compound; symmetry; system; functional; remark; result
spinel CuCr₂S₄; -; -; r2SCAN; -; "EFG asymmetry parameter η at the S site 0.00; S quadrupolar coupling magnitude 1.72 MHz; highest zero-field quadrupole resonance frequency of the S nuclei 0.862 MHz"
tetragonal intermetallic Ba₂MgSn₇; P-4m2; -; r2SCAN; -; "occupation n_5p per Ba atom 6.0; centroid of the occupied Ba 5p PDOS (EF = 0) -14.77 eV; occupation n_5s per Sn atom 1.6; centroid of the occupied Sn 5s PDOS (EF = 0) -7.23 eV; occupation n_5p per Sn atom 2.9; centroid of the occupied Sn 5p PDOS (EF = 0) -3.02 eV"
α-LiFePO₄; -; -; HSE06+D3; D3 may have made this false; calculated minimum vertical gap between the valence and conduction bands 4.18 eV
tetragonal BaPdIn₂Ge (barium palladium indium germanide); I4mm; -; r2SCAN; -; "shear modulus G 29.0 GPa; elastic modulus 75.2 GPa; ν 0.30; crystallographic density Dx 7.25 g/cm3; B 61.2 GPa; universal anisotropy index (5G_V/GR + KV/KR − 6) 0.15"
Al8SbAs7; F-43m; interstitial Sb; r2SCAN with HSE06 band edges; -; "no. of unpaired electrons for defect charge +3 0.00; no. of unpaired electrons for defect charge +1 0.00; no. of unpaired electrons for defect charge 0 1; no. of unpaired electrons for defect charge -1 0.00"
orthorhombic ordered Sn₀.₈₇₅Ge₀.₁₂₅O₂; Immm; self-trapped electron polaron; r2SCAN; no self-trapped carrier was found; EST 0.00 eV
L12 Pt₃Ag; Pm-3m; -; r2SCAN; -; electronic DOS in a window of about ±0.2 eV centered on the Fermi energy 0.855 states/eV per atom
cubic ordered Mg₀.₂₅Cd₀.₇₅O; P-43m; -; r2SCAN; -; splitting of the top two valence bands 0.00 eV